At the r2SCAN level, lithium strontium manganese nitride (Li3Sr2MnN4) (space group C2/c) shows a volume of the unit cell of 493.2 Å³, a number of atoms in the cell of 40 and a volume per atom of 12.33 Å³.